Computed values

We ran r2SCAN+U on monoclinic UKGeO₅ [C2/c, No. 15] and found that its electrons per atom (filled shells, Ge 4s) is 0.6, its band centre from the valence band top (filled shells, Ge 4s) is -7.77 eV, its electrons per atom (filled shells, Ge 4p) is 0.9, its band centre from the valence band top (filled shells, Ge 4p) is -4.50 eV, its electrons per atom (filled shells, O 2p) is 4.8 and its band centre from the valence band top (filled shells, O 2p) is -2.81 eV.

We ran r2SCAN on Tb3CuAl3Ge2 [P-62m] and found that its electrons per atom (filled shells, Ge 4s) is 1.3, its band centre from the Fermi level (filled shells, Ge 4s) is -8.95 eV, its electrons per atom (filled shells, Ge 4p) is 3.0 and its band centre from the Fermi level (filled shells, Ge 4p) is -2.88 eV.

We ran r2SCAN on VRuRhIr [Pmmm] and found that its electrons per atom (filled shells, V 3d) is 3.8, its band centre from the Fermi level (filled shells, V 3d) is -2.31 eV, its electrons per atom (filled shells, Ru 4d) is 7.2, its band centre from the Fermi level (filled shells, Ru 4d) is -2.87 eV, its electrons per atom (filled shells, Rh 4d) is 8.2 and its band centre from the Fermi level (filled shells, Rh 4d) is -3.27 eV.

We ran r2SCAN on monoclinic TiZr₃Pb₄O₁₂ [Cm, No. 8] and found that its electrons per atom (filled shells, Pb 6s) is 1.8, its band centre from the valence band top (filled shells, Pb 6s) is -5.44 eV, its electrons per atom (filled shells, Pb 6p) is 0.9, its band centre from the valence band top (filled shells, Pb 6p) is -2.84 eV, its electrons per atom (filled shells, Zr 4d) is 1.8 and its band centre from the valence band top (filled shells, Zr 4d) is -3.22 eV.

When orthorhombic SnHf₂ [Cmmm, No. 65] is calculated with r2SCAN, the electrons per atom (filled shells, Hf 5d) is 3.1, the band centre from the Fermi level (filled shells, Hf 5d) is -1.79 eV, the electrons per atom (filled shells, Sn 5s) is 1.2, the band centre from the Fermi level (filled shells, Sn 5s) is -8.22 eV, the electrons per atom (filled shells, Sn 5p) is 2.9 and the band centre from the Fermi level (filled shells, Sn 5p) is -3.15 eV.

When monoclinic Ga₂Na₄S₅ [P2₁/c, No. 14] is calculated with r2SCAN, the electrons per atom (filled shells, Ga 4s) is 0.9, the band centre from the valence band top (filled shells, Ga 4s) is -7.32 eV, the electrons per atom (filled shells, Ga 4p) is 1.7, the electrons per atom (filled shells, S 3p) is 4.9 and the band centre from the valence band top (filled shells, S 3p) is -1.65 eV.

When La2Pt2SbP [P3m1] is calculated with r2SCAN, the electrons per atom (filled shells, Sb 5s) is 1.5, the band centre from the Fermi level (filled shells, Sb 5s) is -10.25 eV, the electrons per atom (filled shells, Sb 5p) is 3.6, the band centre from the Fermi level (filled shells, Sb 5p) is -3.42 eV, the electrons per atom (filled shells, P 3p) is 3.7 and the band centre from the Fermi level (filled shells, P 3p) is -3.69 eV.

We ran r2SCAN on monoclinic Al₁₂Mg₁₆F [Cm, No. 8] and found that its electrons per atom (filled shells, Al 3p) is 3.0, its band centre from the Fermi level (filled shells, Al 3p) is -3.12 eV, its electrons per atom (filled shells, F 2p) is 5.7 and its band centre from the Fermi level (filled shells, F 2p) is -8.64 eV.

We ran r2SCAN+rVV10 on orthorhombic CuYbFrS₃ [Cmcm, No. 63] and found that its electrons per atom (filled shells, Yb 5d) is 2.1, its electrons per atom (filled shells, Yb 4f) is 13.3, its band centre from the Fermi level (filled shells, Yb 4f) is -1.34 eV, its electrons per atom (filled shells, Cu 3d) is 9.5, its band centre from the Fermi level (filled shells, Cu 3d) is -2.56 eV and its electrons per atom (filled shells, S 3p) is 4.8.

We ran r2SCAN on BaCd2Ge2 [I4/mmm] and found that its electrons per atom (filled shells, Ge 4p) is 3.8 and its band centre from the Fermi level (filled shells, Ge 4p) is -2.86 eV.

When rhombohedral SiAs₂Te₄ [R3̄m, No. 166] is calculated with r2SCAN+rVV10, the electrons per atom (filled shells, Si 3p) is 2.3, the band centre from the Fermi level (filled shells, Si 3p) is -4.70 eV, the electrons per atom (filled shells, As 4s) is 1.9, the band centre from the Fermi level (filled shells, As 4s) is -11.23 eV, the electrons per atom (filled shells, As 4p) is 3.1 and the band centre from the Fermi level (filled shells, As 4p) is -4.54 eV.

When triclinic Rb₄H₄Te₂O₁₀·10H₂O [P1̄, No. 2] is calculated with r2SCAN, the electrons per atom (filled shells, Rb 4p) is 6.0, the band centre from the valence band top (filled shells, Rb 4p) is -8.24 eV, the electrons per atom (filled shells, H 1s) is 0.4, the band centre from the valence band top (filled shells, H 1s) is -6.12 eV, the electrons per atom (filled shells, Te 5s) is 0.7 and the band centre from the valence band top (filled shells, Te 5s) is -9.28 eV.

We ran r2SCAN+rVV10 on orthorhombic VAuCs₂S₄ [Fddd, No. 70] and found that its electrons per atom (filled shells, Cs 5p) is 6.0, its band centre from the valence band top (filled shells, Cs 5p) is -8.35 eV, its electrons per atom (filled shells, Au 5d) is 9.4, its band centre from the valence band top (filled shells, Au 5d) is -4.03 eV, its electrons per atom (filled shells, V 3d) is 3.8 and its band centre from the valence band top (filled shells, V 3d) is -2.87 eV.

We ran r2SCAN on Rb5SbO5 [C2/c] and found that its electrons per atom (filled shells, O 2p) is 5.2 and its band centre from the valence band top (filled shells, O 2p) is -1.25 eV.

We ran r2SCAN on orthorhombic TiAcAsO₂ [Cmcm, No. 63] and found that its electrons per atom (filled shells, As 4s) is 1.6, its band centre from the Fermi level (filled shells, As 4s) is -10.45 eV, its electrons per atom (filled shells, As 4p) is 3.7, its band centre from the Fermi level (filled shells, As 4p) is -2.25 eV, its electrons per atom (filled shells, O 2p) is 4.7 and its band centre from the Fermi level (filled shells, O 2p) is -3.93 eV.

When orthorhombic Zn₁₆Ti [Cmcm, No. 63] is calculated with r2SCAN, the electrons per atom (filled shells, Ti 3d) is 3.6, the band centre from the Fermi level (filled shells, Ti 3d) is -1.48 eV, the electrons per atom (filled shells, Zn 3d) is 10 and the band centre from the Fermi level (filled shells, Zn 3d) is -7.88 eV.

When trigonal Y₃SbSe₂ [P3̄m1, No. 164] is calculated with r2SCAN+rVV10, the electrons per atom (filled shells, Y 4d) is 2.1, the electrons per atom (filled shells, Sb 5s) is 1.5, the band centre from the Fermi level (filled shells, Sb 5s) is -9.93 eV, the electrons per atom (filled shells, Sb 5p) is 3.9, the band centre from the Fermi level (filled shells, Sb 5p) is -2.98 eV and the electrons per atom (filled shells, Se 4p) is 4.6.

When triclinic C₉H₂₅NOPbSi₂ [P1̄, No. 2] is calculated with r2SCAN+rVV10, the electrons per atom (filled shells, O 2p) is 4.7 and the band centre from the valence band top (filled shells, O 2p) is -3.18 eV.

When Ag2AuPS4 [Fmm2] is calculated with r2SCAN, the electrons per atom (filled shells, Ag 4d) is 9.8, the band centre from the valence band top (filled shells, Ag 4d) is -3.30 eV, the electrons per atom (filled shells, Au 5d) is 9.6, the band centre from the valence band top (filled shells, Au 5d) is -3.19 eV, the electrons per atom (filled shells, P 3p) is 2.8 and the electrons per atom (filled shells, S 3p) is 4.7.

When tetragonal ZrCu₂Sb₂O₄Se₂ [I4/mmm, No. 139] is calculated with r2SCAN, the electrons per atom (filled shells, Cu 3d) is 9.8, the band centre from the Fermi level (filled shells, Cu 3d) is -2.57 eV, the electrons per atom (filled shells, Zr 4d) is 1.7, the band centre from the Fermi level (filled shells, Zr 4d) is -6.38 eV, the electrons per atom (filled shells, Sb 5s) is 1.8 and the band centre from the Fermi level (filled shells, Sb 5s) is -8.54 eV.

We ran r2SCAN on hexagonal Al₃FeSc₃Si₂ [P6̄2m, No. 189] and found that its electrons per atom (filled shells, Sc 3d) is 1.9, its band centre from the Fermi level (filled shells, Sc 3d) is -2.12 eV, its electrons per atom (filled shells, Fe 3d) is 7.0, its band centre from the Fermi level (filled shells, Fe 3d) is -1.77 eV, its electrons per atom (filled shells, Al 3p) is 2.4 and its band centre from the Fermi level (filled shells, Al 3p) is -3.60 eV.

When hexagonal ZnNi₂Ce [P6₃/mmc, No. 194] is calculated with r2SCAN, the electrons per atom (filled shells, Zn 3d) is 9.9 and the band centre from the Fermi level (filled shells, Zn 3d) is -7.47 eV.

When tetragonal AuCu₄Pt₃ [I4/mmm, No. 139] is calculated with r2SCAN, the electrons per atom (filled shells, Pt 5d) is 9.2, the band centre from the Fermi level (filled shells, Pt 5d) is -2.86 eV, the electrons per atom (filled shells, Cu 3d) is 9.7, the band centre from the Fermi level (filled shells, Cu 3d) is -2.26 eV, the electrons per atom (filled shells, Au 5d) is 9.7 and the band centre from the Fermi level (filled shells, Au 5d) is -4.59 eV.

When orthorhombic Zn₅Ti₂Ge [Pbam, No. 55] is calculated with r2SCAN, the electrons per atom (filled shells, Ge 4p) is 3.5 and the band centre from the Fermi level (filled shells, Ge 4p) is -3.68 eV.